{"formula": "HfZrS3Se", "sg": "C2/m", "xc": "rVV10", "conventional cell volume [Å³]": 569.4, "number of formula units Z": 4}
{"formula": "Ta4Nb3 intermetallic", "sg": "R-3m", "xc": "LDA", "conventional cell volume (hexagonal axes) [Å³]": 362.1, "number of formula units Z": 3, "volume per atom [Å³]": 17.24}
{"formula": "defect pyrochlore TlTaO3", "xc": "r2SCAN+rVV10", "conventional cell volume (80 atoms) [Å³]": 1201}
{"formula": "rhodium aluminum indium oxide Rh2AlInO8", "sg": "P-1", "xc": "PET-OMat-S (machine-learned potential)", "volume of the conventional unit cell [Å³]": 131.6, "number of formula units Z": 1}
{"formula": "α-LiMgP", "xc": "PBEsol", "cell volume V (12 atoms) [Å³]": 212.6}
{"formula": "CsGeBi", "sg": "P63mc", "xc": "r2SCAN", "conventional cell volume (6 atoms) [Å³]": 233.1}
{"formula": "magnesium zinc fluoride MgZnF4", "sg": "Cmmm", "xc": "PET-MAD-S 1.6+D3(BJ) (machine-learned potential)", "volume of the unit cell [Å³]": 133.0, "number of formula units Z": 2}
{"formula": "manganese indium tantalum oxide Mn2InTaO6", "sg": "R3", "xc": "r2SCAN", "cell volume V (hexagonal axes) [Å³]": 354.2, "number of formula units Z": 3}
{"formula": "zinc polonide", "sg": "P63mc", "xc": "r2SCAN", "unit-cell volume (4 atoms) [Å³]": 126.7}
{"formula": "platinum bismuth tin oxide PtBi2SnO6", "sg": "R3", "xc": "MACE-MPA-0 (machine-learned potential)", "conventional cell volume (hexagonal axes) [Å³]": 436.8, "number of formula units Z": 3}
{"formula": "IrRh4Cu2 intermetallic", "sg": "Imm2", "xc": "r2SCAN", "cell volume V [Å³]": 185.7, "number of formula units Z": 2, "volume per atom [Å³]": 13.26}
{"formula": "Cs3PO2S2", "sg": "Pnma", "xc": "r2SCAN+rVV10", "unit-cell volume [Å³]": 892.8, "number of formula units Z": 4, "volume per atom [Å³]": 27.90}
{"formula": "WMoS2Se2", "sg": "Pm", "xc": "PET-OMat-S+D3(BJ) (machine-learned potential)", "unit cell volume [Å³]": 111.7, "number of formula units Z": 1}
{"formula": "MnFe5GeGa", "sg": "Amm2", "xc": "MACE-MPA-0 (machine-learned potential)", "conventional cell volume (16 atoms) [Å³]": 193.8}
{"formula": "V2MnMo intermetallic", "sg": "P4/mmm", "xc": "r2SCAN", "unit cell volume (4 atoms) [Å³]": 52.27}
{"formula": "Na6CdSn2 intermetallic", "sg": "C2/m", "xc": "PET-OMat-S (machine-learned potential)", "volume of the unit cell (Z = 2) [Å³]": 544.1, "volume per atom [Å³]": 30.23}
{"formula": "fluorite thorium(IV) oxide", "xc": "PBEsol", "unit cell volume (12 atoms) [Å³]": 172.1}
{"formula": "TaNb2 intermetallic", "sg": "Fmmm", "xc": "PBE", "cell volume V (12 atoms) [Å³]": 218.1, "volume per atom [Å³]": 18.17}
{"formula": "Na4Y3PuSe8", "sg": "R-3m", "xc": "r2SCAN+rVV10", "unit cell volume (hexagonal axes, Z = 3) [Å³]": 1222, "volume per atom [Å³]": 25.46}
{"formula": "calcium yttrium telluride Ca4YTe5", "sg": "I4/mmm", "xc": "r2SCAN+rVV10", "unit-cell volume [Å³]": 623.0, "number of formula units Z": 2}
{"formula": "Ta2CN", "sg": "Amm2", "xc": "r2SCAN", "conventional cell volume (Z = 6) [Å³]": 282.2}
{"formula": "AuAlSe2", "sg": "P3m1", "xc": "SevenNet-l3i5 (machine-learned potential)", "volume of the conventional unit cell [Å³]": 103.9, "number of formula units Z": 1}
{"formula": "potassium pentafluoromanganate(III)", "sg": "P4/mmm", "xc": "r2SCAN+U+rVV10", "volume of the unit cell [Å³]": 132.7, "number of atoms in the cell": 8}
{"formula": "barium lead titanium oxide BaPb2Ti3O9", "sg": "Cmmm", "xc": "PBEsol", "cell volume V [Å³]": 367.7, "number of atoms in the cell": 30}
{"formula": "AlB2-type zirconium boride", "sg": "P6/mmm", "xc": "HSE06", "volume of the unit cell [Å³]": 30.46, "number of atoms in the cell": 3}
{"formula": "calcium zirconium trioxide", "sg": "Cmcm", "xc": "vdW-DF3-opt1", "volume of the conventional unit cell (Z = 4) [Å³]": 249.6}
{"formula": "Na4MgSi2Te6", "sg": "C2", "xc": "r2SCAN+rVV10", "cell volume V (Z = 2) [Å³]": 753.7}
{"formula": "Sc2AgCu2 intermetallic", "sg": "I4/mmm", "xc": "HSE06", "unit cell volume (10 atoms) [Å³]": 172.9, "volume per atom [Å³]": 17.29}
{"formula": "Sc2RuBi intermetallic", "sg": "P4/mmm", "xc": "r2SCAN+SOC", "conventional cell volume (Z = 1) [Å³]": 84.51}
{"formula": "CsCl-type ZrRu", "xc": "LDA", "volume of the unit cell [Å³]": 33.02, "number of formula units Z": 1, "volume per atom [Å³]": 16.51}
{"formula": "terbium osmium silicide TbOs2Si2", "sg": "I4/mmm", "xc": "MACE-MPA-0 (machine-learned potential)", "unit-cell volume (10 atoms) [Å³]": 170.6}
{"formula": "Cu3In intermetallic", "sg": "Pm-3m", "xc": "PBEsol", "unit cell volume (Z = 1) [Å³]": 54.45, "volume per atom [Å³]": 13.61}